Calculated properties

- orthorhombic intermetallic Ta₃W₆NbNi₂ (Immm, no. 71): HSE06 hybrid DFT lowest optical phonon at the zone centre (negative if imaginary) 109.8 cm⁻¹
- cubic intermetallic NiAl₂ (Fm3̄m, no. 225): SOGGA lowest optical phonon at the zone centre (negative if imaginary) 283.0 cm⁻¹
- rhombohedral SrGa₂B₂O₇ (R32, no. 155): SevenNet-l3i5 (machine-learned potential) lowest optical phonon at the zone centre (negative if imaginary) -56.91 cm⁻¹
- Cd2ZnSeTe2 (C222): r2SCAN meta-GGA lowest optical phonon at the zone centre (negative if imaginary) 23.25 cm⁻¹, mean lattice thermal conductivity at 300 K 1.951 W/(m K), mean lattice thermal conductivity at 300 K with a single isotope of each element 1.968 W/(m K)
- tetragonal CsLiMgTe₂ (cesium lithium magnesium telluride) (I4̄m2, no. 119): GGA-PBEsol lowest optical phonon at the zone centre (negative if imaginary) 49.79 cm⁻¹, mean electronic relative permittivity 5.135, long-wavelength refractive index (mean over directions) 2.266, birefringence (extraordinary less ordinary index) -0.079
- hexagonal intermetallic Ti₆InSn (P6̄m2, no. 187): MACE-MPA-0 (machine-learned potential) lowest optical phonon at the zone centre (negative if imaginary) 79.30 cm⁻¹
- tetragonal Ca₃W₂N₆ (calcium tungsten nitride) (I4/mmm, no. 139), (001) in-plane biaxial strain of -3.6%, no out-of-plane cell relaxation: GGA-PBEsol lowest optical phonon at the zone centre (negative if imaginary) 74.72 cm⁻¹
- rhombohedral NaH₃N₃C₃O₃Cl (R3m, no. 160), biaxial ε∥ = -0.75%, (0001) plane: r2SCAN meta-GGA lowest optical phonon at the zone centre (negative if imaginary) 48.47 cm⁻¹, mean electronic relative permittivity 2.296, long-wavelength refractive index (mean over directions) 1.515, birefringence (extraordinary less ordinary index) -0.231
- monoclinic Y₂SnS₄ (yttrium tin sulfide) (C2/m, no. 12): MACE-MPA-0 (machine-learned potential) lowest optical phonon at the zone centre (negative if imaginary) 23.70 cm⁻¹
- tetragonal Ga₂SSe₂ (I4₁md, no. 109): r2SCAN meta-GGA lowest optical phonon at the zone centre (negative if imaginary) 57.43 cm⁻¹, mean lattice thermal conductivity at 300 K 3.567 W/(m K), lattice thermal conductivity across the c axis at 300 K 3.777 W/(m K), lattice thermal conductivity along the c axis at 300 K 3.147 W/(m K), mean lattice thermal conductivity at 300 K with a single isotope of each element 3.602 W/(m K)
- tetragonal NaCuGaBO₄ (I4̄, no. 82), lattice fixed to that of CuAgGaBO₄: MACE-MPA-0 (machine-learned potential) lowest optical phonon at the zone centre (negative if imaginary) 50.91 cm⁻¹
- cubic intermetallic WMnFeAl (F4̄3m, no. 216), (001) in-plane biaxial strain of +2%, no out-of-plane cell relaxation: HSE06 hybrid DFT lowest optical phonon at the zone centre (negative if imaginary) 162.0 cm⁻¹
- monoclinic InAl₃N₂P₂ (Cm, no. 8), lattice fixed to that of InAl₃N₂As₂: r2SCAN meta-GGA lowest optical phonon at the zone centre (negative if imaginary) 72.09 cm⁻¹
- Mn2FeGe (P4/mmm): GGA-PBEsol lowest optical phonon at the zone centre (negative if imaginary) 198.6 cm⁻¹
- tetragonal LuInGa₂N₄ (lutetium indium gallium nitride) (I4̄, no. 82): PET-MAD-S 1.6 (machine-learned potential) lowest optical phonon at the zone centre (negative if imaginary) 136.5 cm⁻¹
- B20 RuGe (P213), +1% uniaxial strain along [111]: BEEF-vdW lowest optical phonon at the zone centre (negative if imaginary) 114.6 cm⁻¹